We ran r2SCAN+rVV10 on Ta4WMo2As2 (I4/mmm) and found that its formation energy is -0.24 eV per atom.
When the (100) surface plane of MgNb2Ir2 (P4/mbm) (film 7.6 angstroms in thickness) is calculated with HSEsol, the computed band gap is 0.00 eV.
We ran r²SCAN on Mg2AgAl3 (R-3m) and found that its states at the Fermi level per eV per atom of its element (Ag 4d) is 0.068 and its states at the Fermi level per eV per atom of its element (Al 3p) is 0.35.
When KRbSe2O8F2 (P1) (biaxially strained by -3% in the (010) plane, cell otherwise fixed) is calculated with r²SCAN, the mean distance to the nearest neighbour is 1.728 Å, the shortest distance from Rb to its first shell of neighbours is 2.714 Å and the longest distance from Rb to its first shell of neighbours is 3.076 Å.
When the Fm-3m aluminum (111)/R-3m cesium oxide (0001) interface is calculated with r2SCAN+rVV10, the shortest distance across is 3.82 Å and the interface dipole is 2.41 eV.
When LaNi6Al6 (Immm) is calculated with r²SCAN, the formation energy is -0.52 eV per atom.
We ran r2SCAN+rVV10 on NdSb (neodymium monoantimonide) (P4/mmm) and found that its mean Bader charge (Nd) is 1.29 e and its mean Bader charge (Sb) is -1.29 e.
When the (001) surface plane of Mg2Cd2TeSe3 (C2) (terminated by half a layer of Cd, with Se beneath, from the bulk band edges) is calculated with HSE06, the surface electron affinity is 4.28 eV.
When PtInGa2 (Cmcm) is calculated with r²SCAN, the bulk modulus is 110 GPa.
When Hf2RhAu (P4/mmm) is calculated with r²SCAN, the field gradient's asymmetry (Hf) is 0.00 and the field gradient's asymmetry (Rh) is 0.00.
When InGaPAs (R3m) is calculated with r²SCAN, the lowest optical phonon at the zone centre (negative if imaginary) is 43.57 cm⁻¹.
When Pd8In2Ga (Immm) is calculated with r²SCAN, the unscreened plasma energy of free electrons is 4.99 eV, the least unscreened plasma energy over polarisations is 4.39 eV, the plasmonic quality −ε1/ε2 at 633 nm is 0.54, the sunlight absorbed by an opaque piece is 34 %, the daylight through a 10 nm film is 29 % and the width of hyperbolic range is 0.00 eV.
We ran HSE06 on the V_N-C_B associate in c-boron nitride (remark: C_B–v_N(-2) can rearrange into a lower defect; the host may rearrange around C_B–v_N(-2); C_B–v_N can rearrange into a lower defect) and found that its metastable transition level above valence band (-1/-2) is 4.81 eV and its metastable transition level below conduction band (-1/-2) is 0.98 eV.
When Rb3IrF7 (Cm) is calculated with r²SCAN, the mean Bader charge (Rb) is 0.91 e, the mean Bader charge (Ir) is 2.14 e and the mean Bader charge (F) is -0.70 e.
We ran r2SCAN+rVV10 on Ba12In3O4 (Im-3) and found that its electrons per atom (filled shells, Ba 5p) is 5.9, its band centre from the Fermi level (filled shells, Ba 5p) is -14.16 eV, its electrons per atom (filled shells, In 5s) is 1.6, its band centre from the Fermi level (filled shells, In 5s) is -4.69 eV, its electrons per atom (filled shells, In 5p) is 3.5 and its band centre from the Fermi level (filled shells, In 5p) is -0.59 eV.
When BaPdAuGe2 (P4/nmm) is calculated with r²SCAN, the elastic constant (C11) is 131 GPa, the elastic constant (C12) is 42.1 GPa, the elastic constant (C13) is 65.6 GPa, the elastic constant (C33) is 122 GPa, the elastic constant (C44) is 40.8 GPa and the elastic constant (C66) is 18.1 GPa.